First-principles data

We ran HSE06 on Ti3TaO8 (P1) and found that its calculated band gap is 1.49 eV. We ran r2SCAN with HSE06 band edges on a lithium-on-cadmium substitution in tricadmium silicate (P4/nmm) (Wyckoff 4d, x = 0, y = 0, z = 0) (remark: further charges may be stable) and found that its unpaired electrons (charge 0) is 1 and its unpaired electrons (charge -1) is 0.00. We ran r2SCAN with HSE06 band edges on Br vacancy in K3B6O10Br (R3m) and found that its unpaired electrons (charge +1) is 0.00, its unpaired electrons (charge 0) is 1 and its unpaired electrons (charge -1) is 0.00. When PaSeSBr (P3m1) is calculated with r2SCAN+rVV10, the distance to the next valence band is 0.49 eV. When C16H13BrO2 (P21) is calculated with r2SCAN+rVV10, the energy above hull is 227 meV/atom, the cohesive energy is 5.11 eV/atom and the density is 1.69 g/cm³. We ran r²SCAN on CuAlP2Se6 (R3) (remark: signs depend on the cell's orientation) and found that its second-harmonic coefficient (d22) is -35.0 pm/V, its second-harmonic coefficient (d33) is -5.96 pm/V, its second-harmonic coefficient (d31) is 3.58 pm/V and its second-harmonic coefficient (d11) is 1.00 pm/V. When RbLiCu2(SO4)2(OH)·H2O (Cm) is calculated with r2SCAN shifted to the HSE06 gap, the refractive index at 589 nm (along b) is 1.39, the refractive index at 589 nm (at 42° from a) is 1.65 and the refractive index at 589 nm (at 26° from c) is 1.71. We ran HSE06 on Ba3Nb6Si4O26 (P31m) and found that its calculated band gap is 4.34 eV. When Zr3TiSn (P21/c) is calculated with r²SCAN, the electrons per atom (filled shells, Sn 5p) is 3.1 and the band centre from the Fermi level (filled shells, Sn 5p) is -2.69 eV. When CdMn2I6 (C2/m) is calculated with r2SCAN+U+rVV10, the sizes of spin moments (with spin-orbit coupling, Mn) is 4.51 μB. When HfWB2 (Amm2) is calculated with r²SCAN, the field gradient Vzz (Hf) is 1.55 ×10²¹ V/m², the field gradient's asymmetry (Hf) is 0.06, the quadrupole coupling size (Hf) is 127 MHz, the highest NQR line (Hf) is 27.1 MHz, the field gradient Vzz (W) is 10.4 ×10²¹ V/m² and the field gradient's asymmetry (W) is 0.27. We ran r2SCAN with HSE06 band edges on interstitial gold in Au2(Se2O5)(SeO3)2 (C2/c) (remark: further charges may be stable) and found that its zero phonon line (electron capture at charge +2) is 2.23 eV, its relaxation energy (electron capture at charge +2) is 0.76 eV, its emission peak if radiative (electron capture at charge +2) is 1.47 eV and its emission width at 300 K (electron capture at charge +2) is 0.50 eV. We ran r²SCAN on Co2RhIr (I-4m2) and found that its colour CIELAB (L*) is 88, its colour CIELAB (a*) is -3, its colour CIELAB (b*) is 0.00 and its colour CIELAB (C*) is 3. We ran r²SCAN on Ba 3d core electrons in BaPtZn3 (Imma) (reference: barium, in space group 229) and found that its binding energy from the Fermi level is 780.13 eV, its binding energy shift is -0.37 eV, its initial state part of the shift is -0.59 eV and its screening part of the shift is 0.22 eV. When the hydrogen interstitial in ScSbSe3 (P21/m) (Δμ at the growth limit of lowest defect ΔH_f) is calculated with r2SCAN+rVV10 with HSE06 band edges, the formation energy with Fermi level at valence band top (charge +1) is 1.26 eV and the formation energy with Fermi level at valence band top (charge -1) is 2.23 eV. When LiAc3Mn2O9 (P-3m1) is calculated with r2SCAN+U, the electron mass (in the ab plane) is 1.4 m_e and the electron mass (along c) is 2.0 m_e.